HfPt7Ge2 (space group I4/mmm) by r2SCAN meta-GGA → Hf 5d projected DOS at the Fermi level (states/eV per Hf atom) 0.18, Pt 5d projected DOS at the Fermi level (states/eV per Pt atom) 0.18, Ge 4s projected DOS at the Fermi level (states/eV per Ge atom) 0.045, Ge 4p projected DOS at the Fermi level (states/eV per Ge atom) 0.22
FeNiPd (space group I4mm) by r2SCAN meta-GGA → Fe 3d projected DOS at the Fermi level (states/eV per Fe atom) 0.76, Ni 3d projected DOS at the Fermi level (states/eV per Ni atom) 0.56, Pd 4d projected DOS at the Fermi level (states/eV per Pd atom) 0.27
MgHf2In3 (space group Cmmm) by r2SCAN meta-GGA → Hf 5d projected DOS at the Fermi level (states/eV per Hf atom) 0.64, In 5s projected DOS at the Fermi level (states/eV per In atom) 0.018, In 5p projected DOS at the Fermi level (states/eV per In atom) 0.17
trigonal Sc₂Ni₁₂Si₇ (space group P-3) by r2SCAN meta-GGA → Sc 3d projected DOS at the Fermi level (states/eV per Sc atom) 0.56, Ni 3d projected DOS at the Fermi level (states/eV per Ni atom) 0.26, Si 3p projected DOS at the Fermi level (states/eV per Si atom) 0.18
orthorhombic VFe₁₄Si (space group Cmmm) by r2SCAN meta-GGA → V 3d projected DOS at the Fermi level (states/eV per V atom) 0.42, Fe 3d projected DOS at the Fermi level (states/eV per Fe atom) 0.49, Si 3p projected DOS at the Fermi level (states/eV per Si atom) 0.20
La3Ag2Zn2Si4 (space group Immm) by r2SCAN meta-GGA → La 5d projected DOS at the Fermi level (states/eV per La atom) 0.98, La 4f projected DOS at the Fermi level (states/eV per La atom) 0.083, Ag 4d projected DOS at the Fermi level (states/eV per Ag atom) 0.080, Zn 3d projected DOS at the Fermi level (states/eV per Zn atom) 0.020, Si 3p projected DOS at the Fermi level (states/eV per Si atom) 0.26
tetragonal Ag₂MnAsS₄ (space group I-4) by r2SCAN meta-GGA → Ag 4d projected DOS at the Fermi level (states/eV per Ag atom) 0.005, Mn 3d projected DOS at the Fermi level (states/eV per Mn atom) 0.015, As 4s projected DOS at the Fermi level (states/eV per As atom) 0.026, As 4p projected DOS at the Fermi level (states/eV per As atom) 0.001, S 3p projected DOS at the Fermi level (states/eV per S atom) 0.023
La3NiCu3 (space group C2/m) by r2SCAN meta-GGA → La 5d projected DOS at the Fermi level (states/eV per La atom) 0.86, La 4f projected DOS at the Fermi level (states/eV per La atom) 0.079, Ni 3d projected DOS at the Fermi level (states/eV per Ni atom) 0.29, Cu 3d projected DOS at the Fermi level (states/eV per Cu atom) 0.069
tetragonal Pd₁₂AlSn₃ (space group P4/mmm) by r2SCAN meta-GGA → Pd 4d projected DOS at the Fermi level (states/eV per Pd atom) 0.53, Al 3p projected DOS at the Fermi level (states/eV per Al atom) 0.15, Sn 5s projected DOS at the Fermi level (states/eV per Sn atom) 0.10, Sn 5p projected DOS at the Fermi level (states/eV per Sn atom) 0.21
PtAgAu6 (space group P4/mmm) by r2SCAN meta-GGA → Pt 5d projected DOS at the Fermi level (states/eV per Pt atom) 0.24, Ag 4d projected DOS at the Fermi level (states/eV per Ag atom) 0.024, Au 5d projected DOS at the Fermi level (states/eV per Au atom) 0.10
Hf2MoSn (space group P4/mmm) by r2SCAN meta-GGA → Hf 5d projected DOS at the Fermi level (states/eV per Hf atom) 0.50, Mo 4d projected DOS at the Fermi level (states/eV per Mo atom) 0.25, Sn 5s projected DOS at the Fermi level (states/eV per Sn atom) 0.021, Sn 5p projected DOS at the Fermi level (states/eV per Sn atom) 0.13
tetragonal Ta₂VMn₃ (space group P4/mmm) by r2SCAN meta-GGA → Ta 5d projected DOS at the Fermi level (states/eV per Ta atom) 0.12, V 3d projected DOS at the Fermi level (states/eV per V atom) 0.20, Mn 3d projected DOS at the Fermi level (states/eV per Mn atom) 0.21
monoclinic Zn₁₈Al₁₁ (space group Cm) by r2SCAN meta-GGA → Zn 3d projected DOS at the Fermi level (states/eV per Zn atom) 0.010, Al 3p projected DOS at the Fermi level (states/eV per Al atom) 0.29
orthorhombic RbMnUS₃ (space group Cmcm) by r2SCAN+rVV10 → Mn 3d projected DOS at the Fermi level (states/eV per Mn atom) 0.23, U 6d projected DOS at the Fermi level (states/eV per U atom) 0.30, U 5f projected DOS at the Fermi level (states/eV per U atom) 0.55, S 3p projected DOS at the Fermi level (states/eV per S atom) 0.032
orthorhombic Sr₂CuZn₅ (space group Cmcm) by r2SCAN meta-GGA → Sr 4d projected DOS at the Fermi level (states/eV per Sr atom) 0.80, Cu 3d projected DOS at the Fermi level (states/eV per Cu atom) 0.061, Zn 3d projected DOS at the Fermi level (states/eV per Zn atom) 0.006
LiPuZrS4 (space group Imma) by r2SCAN meta-GGA → Pu 6d projected DOS at the Fermi level (states/eV per Pu atom) 0.006, Pu 5f projected DOS at the Fermi level (states/eV per Pu atom) 0.27, Zr 4d projected DOS at the Fermi level (states/eV per Zr atom) 0.019, S 3p projected DOS at the Fermi level (states/eV per S atom) 0.003